Q: What does r²SCAN+D3(BJ) give for CaMgAgAu [Cm, monoclinic]?
A: The volume of the conventional unit cell (8 atoms) is 171.2 Å³.

Q: What does r²SCAN+rVV10 give for ZnTiSb2O6 [P-1, triclinic]?
A: The volume of the unit cell is 1079 Å³, the number of atoms in the cell is 80 and the volume per atom is 13.49 Å³.

Task: estimate the DFT-PBEsol result for Cd3Ag [Cmmm, orthorhombic].
Answer: conventional cell volume (8 atoms) 153.9 Å³

Task: estimate the DFT-r2SCAN result for RbCO [Fmmm, orthorhombic].
Answer: unit cell volume (24 atoms) 444.0 Å³ and volume per atom 18.50 Å³

Q: What does r²SCAN+U give for BaFeSi2O6 [P4/m, tetragonal]?
A: The unit cell volume (Z = 2) is 294.6 Å³.

Q: What does DFT-PBEsol give for CO2 [I-42d]?
A: The unit cell volume (12 atoms) is 91.68 Å³ and the volume per atom is 7.640 Å³.

Task: estimate the DFT-PBEsol result for CaAg6Ga2 [P4/mmm, tetragonal].
Answer: volume of the unit cell 164.7 Å³, number of formula units Z 1 and volume per atom 18.30 Å³

Q: What does DFT-PBEsol give for In4Te5O [Cm, monoclinic]?
A: The volume of the unit cell is 675.9 Å³, the number of atoms in the cell is 20 and the volume per atom is 33.79 Å³.

Q: What does DFT-r2SCAN give for ScReZn [Cmcm, orthorhombic]?
A: The cell volume (Z = 8) is 399.8 Å³.

Q: What does DFT-r2SCAN give for AlIn2Ga5As8 [Cm, monoclinic]?
A: The unit cell volume is 771.9 Å³ and the number of formula units Z is 2.

Q: What does BEEF-vdW give for Zr2InC MAX phase [P63/mmc, hexagonal]?
A: The volume of the unit cell is 148.9 Å³ and the number of formula units Z is 2.

Task: estimate the DFT-r2SCAN result for Mg3Rh2IrSn3 [P-62m, hexagonal].
Answer: conventional cell volume (Z = 1) 158.3 Å³ and volume per atom 17.59 Å³

Task: estimate the r²SCAN+rVV10 result for Mg2PbGePAs3 [P1].
Answer: cell volume V 207.8 Å³ and number of formula units Z 1

Q: What does SevenNet-l3i5+D3(BJ) (machine-learned potential) give for tetragonal perovskite lead titanium oxide?
A: The unit-cell volume is 64.56 Å³ and the number of atoms in the cell is 5.

Task: estimate the optB88-vdW result for SnPb4SSe4 [C2/m, monoclinic].
Answer: conventional cell volume 599.3 Å³ and number of formula units Z 2

Task: estimate the DFT-r2SCAN result for Co3S4 [Fd-3m].
Answer: unit cell volume 844.5 Å³, number of atoms in the cell 56 and volume per atom 15.08 Å³

Task: estimate the PET-OMat-S+D3(BJ) (machine-learned potential) result for Pt4SeS7 [P3m1].
Answer: unit cell volume 211.6 Å³ and number of atoms in the cell 12

Q: What does DFT (LDA) give for VRhSn [F-43m, cubic]?
A: The cell volume (12 atoms) is 209.1 Å³.

Task: estimate the DFT-PBEsol result for LaYO3 [Imma].
Answer: volume of the conventional unit cell 303.0 Å³ and number of atoms in the cell 20

Task: estimate the PET-MAD-S 1.6 (machine-learned potential) result for SrLaGa8 [C2/m, monoclinic].
Answer: volume of the unit cell (20 atoms) 407.3 Å³

Task: estimate the PET-OMat-S (machine-learned potential) result for potassium ytterbium selenide (KYbSe2) [P63/mmc, hexagonal].
Answer: volume of the conventional unit cell (8 atoms) 229.2 Å³

Task: estimate the DFT-r2SCAN result for AlTi2O5 [Cmcm, orthorhombic].
Answer: cell volume 346.6 Å³ and number of atoms in the cell 32

Q: What does r²SCAN+rVV10 give for RbTlGeS3 [C2/m, monoclinic]?
A: The unit-cell volume is 678.7 Å³ and the number of atoms in the cell is 24.

Q: What does DFT-PBE give for Cd2PCl2 [P21/c, monoclinic]?
A: The unit-cell volume is 505.0 Å³, the number of atoms in the cell is 20 and the volume per atom is 25.25 Å³.